First-principles data

[bond-order (force field)] ZnTe (zinc telluride) (P6_422), -0.8% axial strain in the [1-100] direction (remark: doubtful: it relaxed to a cell whose proportions differ from the given one's by over 8%): elastic strain energy = 0.265 meV atom⁻¹, uniaxial stress σ (positive in tension) = -0.429 GPa
[PET-OMat-S (machine-learned potential)] HgZn2CdSSe3 (Cm), under biaxial strain of -1.5% in the (001) plane: elastic strain energy = 2.589 meV atom⁻¹, avg. in-plane stress (+ = tension) = -1.083 GPa